Computed values

compound	symmetry	case	theory	remark	result
Rb7Au3O2	No. 139	-	r²SCAN	-	theoretical least direct gap with spin-orbit coupling 0.48 eV
C8H13NO6	No. 4	-	r2SCAN+rVV10	-	elastic constant (C11) 22.4 GPa; elastic constant (C12) 11.0 GPa; elastic constant (C13) 10.2 GPa; elastic constant (C22) 35.2 GPa; elastic constant (C23) 10.2 GPa; elastic constant (C33) 33.5 GPa
Sr4Zn3F14	No. 189	-	r²SCAN	signs depend on the cell's orientation	electrons' part of the Pockels coefficient (r11) 0.04 pm/V
Cu3Sn (001) deposited on ZnSe (100)	-	-	r2SCAN+rVV10 with HSE06 band edges	this method failed a lab check: a barrier's change between two metals on one substrate	electron barrier 1.30 eV; hole barrier 1.04 eV
Rb2SrHgCl6	P21/c	-	r2SCAN+rVV10	-	mean Bader basin volume (Rb) 28.3 Å³; mean Bader basin volume (Sr) 18.3 Å³; mean Bader basin volume (Hg) 19.5 Å³; mean Bader basin volume (Cl) 34.4 Å³
ordered Cs0.5K0.5LiTe	No. 164	-	TM	-	electron effective mass 0.29 electron masses
CdUMoO6	No. 102	-	r2SCAN+U	-	site moments (U) 0.20 μB; site moments (Mo) 1.06 μB
Mg8Au2Ge	No. 71	-	r²SCAN	-	mean interband ε2 from 800 to 2500 nm 38
ordered Sn0.125Ge0.875Te(01-15) surface	No. 160	Sn-terminated, with 3 Ge beneath, from the bulk band edges	HSE	-	surface electron affinity 3.79 eV
Rb3Bi2NpTe6	C2/m	-	r2SCAN+rVV10	-	distance to the next valence band of its spin 0.08 eV
Co7Pt	P-6m2	-	r²SCAN	-	density 11.11 g/cm³; cohesive energy 4.83 eV/atom; states at Fermi level 0.76 per eV per atom
Sr3Mg4In2	C2/m	-	r²SCAN	-	permittivity at 633 nm (ε1) -8.1; permittivity at 633 nm (ε2) 9.6